{"compound": "Bi₂Se₃", "space_group": "C2/m, No. 12", "method": "PBE+D3(BJ)", "volume of the unit cell [Å³]": 282.3, "number of atoms in the cell": 10}
{"compound": "WCa₃O₆", "space_group": "C2/m, No. 12", "method": "DFT (PBEsol)", "unit cell volume (Z = 2) [Å³]": 258.5}
{"compound": "CoCdCr4O8", "space_group": "F-43m", "method": "r2SCAN meta-GGA", "remark": "not the ground state", "unit cell volume (56 atoms) [Å³]": 614.8}
{"compound": "In₇N₂P₃As₂", "space_group": "Imm2, No. 44", "method": "PET-OMat-S (machine-learned potential)", "cell volume [Å³]": 668.0, "number of atoms in the cell": 28}